At the r2SCAN+rVV10 level, FrAmPo$_{2}$ (R$\bar{3}$m, No. 166) shows a nearest neighbours (Am–Po) of 3.25 Å and a nearest neighbours (Fr–Po) of 3.94 Å.
According to r2SCAN, TbPdZn (P$\bar{6}$2m, No. 189) has a formation energy of -0.78 eV/atom.
At the HSE06+D3 level, OsCl$_{4}$ (Cmmm, No. 65) ((001) in-plane biaxial strain of -1%) shows a volume of 24.8 Å³/atom.
At the HSE06+D3 level, chalcopyrite ZnSiAs$_{2}$ shows a theoretical least direct gap of 1.70 eV, a density of 4.86 g/cm³ and an energy above competing phases of -101 meV/atom. In experiments on ZnSiAs2 (I-42d), the smallest direct gap is 2.12 eV (300 K, reflectance spectra) and the density is 4.7 g/cm³ (chalcopyrite).
According to r2SCAN, CaPdAlGe$_{2}$ (I$\bar{4}$m2, No. 119) has a unscreened plasma energy of free electrons of 4.48 eV, a least unscreened plasma energy over polarisations of 3.75 eV, a lowest plasmon of 14.81 eV, a sunlight absorbed by an opaque piece of 49 %, a daylight through a 10 nm film of 30 % and a width of hyperbolic range of 0.12 eV.
At the r2SCAN level, SrGaPO (P63mc) (at 600 K) shows a lattice thermal conductivity (a) of 5.7 W/(m K), a lattice thermal conductivity (b) of 5.7 W/(m K) and a lattice thermal conductivity (c) of 3.4 W/(m K).
According to r2SCAN+rVV10, HgIn$_{4}$Te$_{2}$Se (P2/m, No. 10) has a shear modulus of 15.3 GPa, a Young's modulus of 41.2 GPa, a Poisson ratio of 0.35, a density of 7.46 g/cm³, a hydrostatic bulk modulus of 45.4 GPa and a universal anisotropy index of 1.8.
According to HSE06, Rb$_{2}$AgFeF$_{6}$ (Fm$\bar{3}$m, No. 225) has a theoretical least direct gap of 3.47 eV.
According to r2SCAN, Ca$_{2}$LaTaO$_{6}$ (Pc, No. 7) (remark: signs depend on the cell's orientation) has an ions' part of the Pockels coefficient (r23) of -2.31 pm/V, an ions' part of the Pockels coefficient (r42) of -2.17 pm/V, an ions' part of the Pockels coefficient (r51) of 2.27 pm/V, an ions' part of the Pockels coefficient (r13) of 2.02 pm/V, an ions' part of the Pockels coefficient (r11) of -1.67 pm/V and an ions' part of the Pockels coefficient (r31) of 1.61 pm/V.
According to rev-vdW-DF2, In$_{3}$GaTeSe$_{3}$ (R3m, No. 160) (uniaxial strain ∥ [11$\bar{2}$0]: -0.8%) (remark: doubtful: the gap is so narrow that the bands may be crossed or inverted) has a theoretical band gap of 0.03 eV.
According to PET-OMAD-S (machine-learned potential), In$_{2}$AlNAs$_{2}$ (P3m1, No. 156) has a lowest optical phonon at the zone centre (negative if imaginary) of 46.54 cm⁻¹.
At the r2SCAN+rVV10 level, C$_{11}$H$_{9}$BrCl$_{2}$O$_{2}$ (P$\bar{1}$, No. 2) shows an energy above hull of 238 meV/atom, a cohesive energy of 4.82 eV/atom and a density of 1.88 g/cm³.
According to HSE06, the Si 2p3/2 core level of Sr3SiO5 (P4/ncc) has a binding energy from the valence band top of 98.82 eV.
According to r2SCAN, SrAg$_{2}$GeSe$_{2}$S$_{2}$ (C2, No. 5) (remark: signs depend on the cell's orientation) has a piezoelectric stress coefficient (e34) of 0.23 C/m² and a piezoelectric stress coefficient (e36) of -0.02 C/m².
At the PBE0 level, the N-N pair (NO–NO) in wurtzite ZnO (P6$_{3}$mc, No. 186) shows a transition level above valence band (+2/-1) of 2.18 eV and a transition level above valence band (-1/-2) of 2.62 eV.
According to r2SCAN, the (11$\bar{2}$0) facet of Pd$_{15}$P$_{2}$ (R$\bar{3}$, No. 148) has a surface energy of 1.51 J/m2.
At the vdW-DF-C09 level, BaGaGe (P-6m2) shows a theoretical band gap of 0.00 eV.
At the r2SCAN level, Ca3Lu4O9 (R32) shows a bulk modulus of 134 GPa.
According to r2SCAN, the C-Re pair (CS–ReMo) in 2H-MoS$_{2}$ (P6$_{3}$/mmc, No. 194) has a lowest energy found relative to the nearest pair (charge -1, 3.98 Å apart) of 0.36 eV, a lowest energy found relative to the nearest pair (charge -1, 4.61 Å apart) of 0.78 eV and a lowest energy found relative to the nearest pair (charge -1, 5.08 Å apart) of 0.36 eV.
At the r2SCAN+rVV10 level, Ba$_{2}$Ca$_{2}$As$_{2}$O (I4/mmm, No. 139) shows a theoretical band gap of 0.76 eV.
At the r2SCAN level, La3Al4 (Immm) shows an interband ε2 (0.5 eV) of 53, an interband ε2 (0.75 eV) of 39, an interband ε2 (1 eV) of 31, an interband ε2 (1.25 eV) of 20, an interband ε2 (1.5 eV) of 21 and an interband ε2 (2 eV) of 20.
According to r2SCAN, SrCu$_{2}$GeS$_{4}$ (P3$_{2}$21, No. 154) (T/K = 300) has a lattice thermal conductivity within one 100 nm grain (a) of 1.2 W/(m K), a lattice thermal conductivity within one 100 nm grain (b) of 1.2 W/(m K) and a lattice thermal conductivity within one 100 nm grain (c) of 1.1 W/(m K).
At the r2SCAN level, Hg$_{2}$CdZnS$_{4}$ (I$\bar{4}$2m, No. 121) shows a highest mode slope of 7.0 cm-1/GPa, a highest mode Gruneisen parameter of 1.50, a least Gruneisen parameter of modes from 50 cm-1 of -0.5 and a bulk modulus of 64 GPa.
According to r2SCAN, VW$_{2}$Mo (F$\bar{4}$3m, No. 216) has a mean Bader basin volume (V) of 10.2 Å³, a mean Bader basin volume (W) of 17.3 Å³ and a mean Bader basin volume (Mo) of 15.8 Å³.